Simulation summary

| compound | space group | theory | result |
|---|---|---|---|
| LiBe3GaS5 | P1, No. 1 | r2SCAN | unit cell volume (Z = 1) 163.0 Å³ |
| CaY2Au | Cmcm, No. 63 | r2SCAN | unit cell volume (Z = 4) 480.8 Å³ |
| Sc5AuS8 | F-43m, No. 216 | LDA | unit cell volume (Z = 4) 1160 Å³; volume per atom 20.71 Å³ |
| PbHfO3 | I4/m | MACE-MPA-0 (machine-learned potential) | unit cell volume 706.6 Å³; number of formula units Z 8 |